Simulation summary

We ran r2SCAN+rVV10 shifted to the HSE06 gap on Ba3SiBr2 in C2/m, No. 12 and found that its refractive index n along [100] at λ = 589 nm is 2.13, its refractive index for 589 nm light polarised parallel to the b-axis is 2.19 and its refractive index n for 589 nm light polarised normal to (001) is 2.86.
When Pa2O4Te in R-3m, No. 166 is calculated with r2SCAN shifted to the HSE06 gap, the ordinary-ray index of refraction at a wavelength of 589 nm is 2.86 and the real part of the refractive index for E ∥ c at 589 nm is 3.77.